Computed values

cubic AsF6Na (space group Fm-3m) was studied in r2SCAN meta-GGA, where its bulk modulus equals 26 GPa. Within r2SCAN meta-GGA, monoclinic O8SrTiV2 (space group C2/m) is found to have a highest polar longitudinal frequency of 996 cm-1. monoclinic AlAs3Ga5Sb3 (space group Cm) was studied in LAK, where its calculated widest gap near the Fermi level equals 0.939 eV and its calculated gap between filled and empty levels equals 0.939 eV. rhombohedral BiTe2Tl (space group R-3m) was studied in r²SCAN+rVV10, where its distance to the next valence band equals 0.65 eV.